Calculated properties

Crystal; Space group; System; Method; Remark; Formation energy [eV/atom]
Ho₅Tl₂Sb₂; Cmce; -; r2SCAN; -; -0.9
Zr4W3Os9; Pm-3m; -; r2SCAN; -; 0.1
ordered Cd₀.₅Zn₀.₅Sb₁.₅As₀.₅; P2₁/c; -; r2SCAN; -; -0.1
Sn₂Se₃; P3̄m1; -; RPA@r²SCAN; doubtful: it includes the strain energy of another functional's geometry; -0.4
TiNbN₂; P4/mmm; -; r2SCAN; -; -1.5
C10H22N4S2; P21/c; -; r²SCAN+rVV10; -; -0.1
SrAu₂GeS₂Se₂; P2₁2₁2; P21212 order with 54% unlike pairs; WC; doubtful: it includes the strain energy of another functional's geometry; -0.6
Ca₃ZrTi₂O₉; P3̄m1; -; SevenNet-l3i5 (machine-learned potential); -; -3.1
SrCaMgSbP; Cmc2₁; -; r²SCAN+rVV10; -; -1.1
SrScPt₂Ga; I4̄m2; -; r2SCAN; -; -1.0
KPbGeBr5; C2/c; -; r²SCAN+rVV10; -; -1.1
MgAl₂Nb₆C₃; Cc; -; r²SCAN+D3(BJ); -; -0.5